compound, symmetry, system, functional, result
ThCr2Si2-type CeIr2Si2, -, "(103) slab, Ir-terminated, with Si, pattern: 2 of 2 that end so beneath", r²SCAN, vertical relaxation of surface iridium (negative towards the centre of the slab) -0.40 Å
Cs3Au2Br11, P2_1/c, "(001) slab, Br-terminated, with Br and AuBr beneath", r2SCAN+rVV10, vertical relaxation of surface bromine (negative towards the centre of the slab) -0.02 Å
Sc5IrIn4, P4/mmm, "(105) slab, Sc-terminated, with Sc3IrIn4 beneath", r²SCAN, vertical relaxation of surface scandium (negative towards the centre of the slab) 0.11 Å
MgGeF6, R-3, "(0001) slab, terminated by half a plane of Mg, with 3 F beneath", r²SCAN, vertical relaxation of surface magnesium (negative towards the centre of the slab) -2.12 Å
La6Si7Br3, Pmmn, "(011) surface, ending in Br over Si", r²SCAN, vertical relaxation of surface bromine (negative towards the centre of the slab) -0.28 Å
MnC2O4·2H2O, C2/c, "(001) slab, terminated by 2 O, with CH2 beneath", r2SCAN+U+rVV10, vertical relaxation of surface oxygen (negative towards the centre of the slab) 0.05 Å
Cr3GeN, P-42_1m, "(100) slab, Cr-terminated, with CrGeN beneath", r²SCAN, vertical relaxation of surface chromium (negative towards the centre of the slab) -0.21 Å
Bi3AsSe3, P2_1/m, "(001) slab, BiSe-terminated, with Se beneath", r2SCAN+rVV10, vertical relaxation of surface bismuth (negative towards the centre of the slab) -0.06 Å; vertical relaxation of surface selenium (negative towards the centre of the slab) -0.02 Å
HgCd2SeS2, Cmc2_1, "(310) slab, HgCd2SeS2-terminated, with HgCd2SeS2 beneath", r2SCAN+rVV10, vertical relaxation of surface cadmium (negative towards the centre of the slab) -0.61 Å; vertical relaxation of surface sulfur (negative towards the centre of the slab) 0.16 Å; vertical relaxation of surface selenium (negative towards the centre of the slab) 0.26 Å; vertical relaxation of surface mercury (negative towards the centre of the slab) -0.62 Å
CaNiIn5, P4/mmm, "(112) surface, ending in 2 In over CaNiIn", r²SCAN, vertical relaxation of surface indium (negative towards the centre of the slab) 0.15 Å
Rb2Nb6VCl18, R-3, "(11-20) slab, terminated by half a plane of Cl, with 2 Cl, Cl, Nb, half a plane of Cl and NbCl beneath", r2SCAN+U, vertical relaxation of surface chlorine (negative towards the centre of the slab) 0.04 Å
BaCaSn, Pnma, "(100) slab, Ba-terminated, with Ca beneath", r²SCAN, vertical relaxation of surface barium (negative towards the centre of the slab) -0.26 Å
BaAg3Al2, Cmcm, "(001) slab, terminated by half a plane of Al, with BaAg3 beneath", r²SCAN, vertical relaxation of surface aluminum (negative towards the centre of the slab) -0.22 Å
c-BN, -, "(110) slab, BN-terminated, with BN beneath", r²SCAN, vertical relaxation of surface boron (negative towards the centre of the slab) -0.21 Å; vertical relaxation of surface nitrogen (negative towards the centre of the slab) 0.00 Å
La2Al3Ge4, Cmce, "(101) slab, La-terminated, with Ge beneath", r²SCAN, vertical relaxation of surface lanthanum (negative towards the centre of the slab) -0.21 Å
pyrite-type RhSe2, Pa-3, "(111) slab, terminated by 3 Se, with Se beneath", r²SCAN, vertical relaxation of surface selenium (negative towards the centre of the slab) -0.24 Å